Simulation summary

| compound | symmetry | case | theory | result |
|---|---|---|---|---|
| MgMo2O2(PO4)2 | P-1 | at 600 K | r²SCAN+U | third- to second-order force ratio F3/F2 in percent at classical thermal displacements 19; Γ_4ph as a percentage of Γ_total for heat-carrying phonons 24; coherences' conductivity κC as a percentage of total lattice thermal conductivity 20 |
| ZnInAsSe | R3m, rhombohedral | at 300 K | r²SCAN+rVV10 | third- to second-order force ratio F3/F2 in percent at classical thermal displacements 20; Γ_4ph as a percentage of Γ_total for heat-carrying phonons 16; coherences' conductivity κC as a percentage of total lattice thermal conductivity 1 |
| Sr6TeSe5 | C2/m, monoclinic | at 600 K | r²SCAN+rVV10 | third- to second-order force ratio F3/F2 in percent at classical thermal displacements 27; Γ_4ph as a percentage of Γ_total for heat-carrying phonons 19 |
| itsiite (Ba2CaSi4B2O14) | - | at 300 K | r2SCAN | third- to second-order force ratio F3/F2 in percent at classical thermal displacements 13 |